rhombohedral In2LaMg2Zn2 (space group R-3m) / DFT (r2SCAN) / magnitude of the Mg quadrupole coupling constant: 3.27 MHz / position of the highest-frequency peak in the magnesium NQR spectrum: 0.981 MHz / Vzz(Zn): 6.77 ×10²¹ V/m² / η of the EFG at Zn: 0.00 / magnitude of the Zn quadrupole coupling constant: 20.0 MHz / position of the highest-frequency peak in the zinc NQR spectrum: 5.99 MHz
Sr4AuN2 (space group Cmcm) / hybrid DFT (HSE06) / computed energy band gap: 0.00 eV
tetragonal Hf2Zn (space group I4/mmm) / DFT (r2SCAN) / elastic constant C11: 196 GPa / elastic constant C12: 59.0 GPa / elastic constant C13: 97.9 GPa / elastic constant C33: 159 GPa / elastic constant C44: 111 GPa / elastic constant C66: 45.8 GPa
monoclinic AlAs3Ga3Sb (space group Pm) / DFT (PBEsol) / computed energy band gap: 0.15 eV
hexagonal N2NbY (space group P6_3/mmc), temperature: 300 / DFT (r2SCAN) / four-phonon (4ph) share of scattering among the phonons responsible for heat transport at 300 K from the Peierls–Boltzmann equation in r2SCAN: 9.2 % / mean free path above which phonons carry half of the heat at 300 K (Boltzmann transport, r²SCAN): 147.8 nm
triclinic C26H26F2N2S3 (space group P-1) / rVV10 (remark: without LO-TO splitting) / highest optical phonon frequency at Γ: 3132 cm⁻¹
orthorhombic Ge4LaNi2Sr (space group Amm2) / DFT (r2SCAN) / Ge 4s PDOS per atom integrated over occupied states: 1.5 / germanium 4s band centre (filled states only, Fermi level at zero): -8.65 eV / Ge 4p PDOS per atom integrated over occupied states: 3.0 / germanium 4p band centre (filled states only, Fermi level at zero): -2.89 eV
cubic Mg3N2 (space group Ia-3) / DFT (r2SCAN) / gravimetric heat capacity (T = 300 K): 0.930 J/(g K)
CaHgPH (space group P63mc) / MS-B86bl / enthalpy of formation: -0.45 eV atom⁻¹
tetragonal BaCoCuLaO5 (space group P4mm) / hybrid DFT (HSE06) / highest Co on-site moment magnitude within atom-centered spheres: 2.79 μ_B / highest Cu on-site moment magnitude within atom-centered spheres: 0.69 μ_B / highest O on-site moment magnitude within atom-centered spheres: 0.34 μ_B
VTe5 (space group Cmcm) / DFT (PBEsol) (remark: doubtful) / near-EF spin polarization: 51.15 %
BaAg2MgV2O8 (space group P-3), Ho on Ag's site / r²SCAN with HSE06 band edges (remark: further charges may be stable) / unpaired electron count excluding 4f shells at charge +2: 0.00 / unpaired electron count excluding 4f shells at charge +1: 1 / unpaired electron count excluding 4f shells at charge 0: 2
full-Heusler Fe2GeTi / PET-OMat-S (machine-learned potential) / lowest optical phonon frequency at Γ (imaginary shown as negative): 233.9 cm⁻¹
triclinic C8H16CoO12 (space group P-1) / r²SCAN+U+rVV10 / net magnetic moment μ: 0.00 Bohr magnetons per atom
orthorhombic F2Mg2O3Se (space group Pnma), F-on-O antisite (FO), site 4c at 0.16 0.25 0.1, in the growth that favours it most / r²SCAN with HSE06 band edges / formation energy E_f of the defect with charge +1 for a Fermi level at the top of the valence band: -1.44 eV / formation energy E_f of the defect with charge -1 for a Fermi level at the top of the valence band: 5.37 eV
trigonal CoNi2 (space group P-3m1) / LDA (VWN) / computed energy band gap: 0.00 eV